Simulation summary

crystal & symmetry & method & result & expt. \\
\hline
As2O3 & R3m & AFQMC & cohesion energy 4.080 eV per atom & As2O3 (arsenolite, Fd-3m): cohesive energy = 4.1007 eV per atom (0 K) \\
CsLiNpTe3 & Cmcm & r2SCAN+rVV10 & cohesion energy 3.72 eV per atom; volumetric mass density 5.88 g cm⁻³; formation enthalpy with spin-orbit coupling -1.244 eV per atom & - \\
CsInBr$_2$ & R$\bar{3}$m & AFQMC & cohesion energy 2.937 eV per atom & - \\
Ba$_2$PdSi & R3m & r2SCAN+rVV10 & cohesion energy 4.01 eV per atom; volumetric mass density 4.56 g cm⁻³ & - \\
Ba$_2$Rh & P6$_3$mc & r2SCAN+rVV10 & cohesion energy 3.57 eV per atom; volumetric mass density 5.10 g cm⁻³ & - \\
Rb$_2$ScU$_2$S$_6$ & C2/m & r2SCAN+rVV10 & cohesion energy 5.17 eV per atom; volumetric mass density 4.62 g cm⁻³; formation enthalpy with spin-orbit coupling -1.865 eV per atom & - \\
K$_3$CePa$_2$Te$_6$ & C2/m & r2SCAN+rVV10 & cohesion energy 4.29 eV per atom; volumetric mass density 5.64 g cm⁻³; formation enthalpy with spin-orbit coupling -1.290 eV per atom & - \\
ordered Ba$_{0.1875}$Ca$_{0.8125}$ & P$\bar{6}$m2 & r²SCAN & cohesion energy 2.06 eV per atom; volumetric mass density 2.04 g cm⁻³ & - \\